Computed values

compound, symmetry, case, functional, remark, result, expt.
Sr8Cu8O17, C2/m, -, DFT-HSE06, -, sizes of the largest moments within atomic spheres (Cu) 0.72 μB; sizes of the largest moments within atomic spheres (O) 0.35 μB, -
Ag3Sn4Se8, C2/m, -, r²SCAN+rVV10, -, resistivity times mean free path along worst axis 24.0 ×10⁻¹⁶ Ω m², -
CaLa2CBi, No. 123, -, r²SCAN+rVV10, -, shear modulus 42.2 GPa; Young's modulus 103 GPa; Poisson ratio 0.22; density 6.57 g/cm³; hydrostatic bulk modulus 62.3 GPa; universal anisotropy index 0.15, -
ZrFeGa, Imma, -, DFT-r2SCAN, -, mean Bader basin volume (Zr) 15.4 Å³; mean Bader basin volume (Fe) 15.3 Å³; mean Bader basin volume (Ga) 16.9 Å³, -
DyCd, Pm-3m, -, "phonons alone in r²SCAN, at 300 K", -, mean free path of electrons at 300 K in r2SCAN 3.7 nm, -
TlErS2, R-3m, -, r²SCAN+rVV10, -, isochoric specific heat at 298 K 0.217 J/(g K), -
CsNaLiBr3, No. 63, -, r²SCAN+rVV10, -, hole mass (along b) 4.8 m_e; hole mass (along a) 4.8 m_e; hole mass (along c) 6.7 m_e, -
ZrTi3O8, No. 6, +1.2% uniaxial deformation along [010], DFT-r2SCAN, -, calculated band gap 2.95 eV, -
Bi2PTe3I2Br, No. 8, -, HSE06 with spin-orbit coupling, -, band gap with spin-orbit coupling in HSE06 0.46 eV; spin splitting at the valence edge in HSE06 207 meV; spin splitting at the conduction edge in HSE06 251 meV; linear coefficient of the conduction edge's spin splitting in HSE06 2.90 eV Å; share of Rashba's pattern in the conduction edge's spins in HSE06 99 %; share of the conduction edge's spins on one axis in HSE06 60 %, -
Ag5Al2, No. 139, P = 7.5 GPa, HSE03, -, calculated band gap 0.00 eV, -
Ca2Ir2Zn3Sn, No. 8, recoil-free γ-ray resonance absorption by iridium-193, DFT-r2SCAN, -, mean isomer shift against Ir metal 0.69 mm/s, -
C16H13FO3S, No. 2, -, r²SCAN+rVV10 shifted to the HSE06 gap, -, onset of direct absorption at 1 per μm 4.31 eV; calculated onset above band gap 0.05 eV; onset of direct absorption at 10 per μm 4.43 eV; direct absorption at 589 nm 0.00 per μm; efficiency of an ideal solar cell 0.5 μm thick by direct absorption 0.0 %, -
Ba6Mg7F26, No. 71, p-type transport, HSE06 with spin–orbit coupling, "The holes are so heavy that they may hop rather than move in bands, which the calculation assumes", Seebeck coefficient at 600 K (doping 1e+18 per cm³) 759 μV/K; Seebeck coefficient at 600 K (doping 1e+19 per cm³) 560 μV/K; Seebeck coefficient at 600 K (doping 1e+20 per cm³) 362 μV/K; Seebeck coefficient at 600 K (doping 1e+21 per cm³) 162 μV/K, -
Mg2AuN, No. 160, -, optB88-vdW, doubtful: it includes the strain energy of another functional's geometry, energy of formation -0.84 eV/atom, -
LaY4Cu5, No. 123, "Zr replacing Y (ZrY) (site 2 of 2), 1 out of 16", DFT-PBEsol, -, density of states within about 0.4 eV of the Fermi level 0.795 states/eV per atom, -
mercury sulfide, No. 31, -, r²SCAN+rVV10, -, mean electron mass 0.24 m_e, "HgS (sphalerite, F-43m): electron mass = 0.045 m_e"